Computed values

When BaMn3(P2O7)2 (P21/c) is calculated with r2SCAN+U, the shear modulus is 41.5 GPa, the Young's modulus is 107 GPa, the Poisson ratio is 0.29, the density is 3.85 g/cm³, the hydrostatic bulk modulus is 83.0 GPa and the universal anisotropy index is 0.23.